DFT results

IrBO₃ (space group R-3c)
functional: DFT (r2SCAN)
ΔEf: -1.60 eV per atom

Rh2Pt7B (space group R3m)
functional: DFT (r2SCAN)
ΔEf: -0.10 eV per atom

NaCa2InS4 (space group Cmmm)
functional: HSEsol
ΔEf: -1.68 eV per atom

CsGaO2 (space group I-42d)
functional: DFT (r2SCAN)
ΔEf: -1.98 eV per atom

CoAlB (space group Cmcm)
functional: DFT (r2SCAN)
ΔEf: -0.17 eV per atom

LaAgGeS₄ (space group Ama2)
functional: r²SCAN+rVV10
ΔEf: -1.15 eV per atom

gold(III) phosphate (space group C2/c)
functional: vdW-DF3-opt2
ΔEf: -1.39 eV per atom

LuFeNiH₆ (space group F-43m)
functional: DFT (r2SCAN)
ΔEf: -0.23 eV per atom